Ca2GaSnN (P21/m) by r2SCAN meta-GGA -> average partial charge on calcium by Bader partitioning 1.44 e, average partial charge on gallium by Bader partitioning 0.13 e, average partial charge on tin by Bader partitioning -1.18 e, average partial charge on nitrogen by Bader partitioning -1.83 e